Crystal, Symmetry, Method, Result
Ca2AgAuAs2, "Pmma, no. 51", PET-OMAD-S (machine-learned potential), unit-cell volume 260.4 Å³; number of atoms in the cell 12; volume per atom 21.70 Å³
EuAl4S7, "Pmn2_1, no. 31", DFT-r2SCAN, volume of the unit cell (Z = 2) 557.5 Å³
Ga3AlN2P2, Cmm2, DFT (LDA), conventional cell volume 238.1 Å³; number of formula units Z 2
Si7Ge, P-43m, DFT-PBEsol, volume of the unit cell 162.8 Å³; number of formula units Z 1
BaCu2P4, "Fddd, no. 70", DFT-PBEsol, volume of the conventional unit cell (Z = 8) 1110 Å³; volume per atom 19.83 Å³
Sr2Ta2Ir4Ga, C2/m, PET-MAD-S 1.6 (machine-learned potential), volume of the conventional unit cell 395.6 Å³; number of atoms in the cell 18
XA-type Fe2CoSi, -, DFT-PBE, cell volume 176.0 Å³; number of atoms in the cell 16
Cd2PCl, "P3m1, no. 156", DFT (LDA), conventional cell volume (4 atoms) 105.6 Å³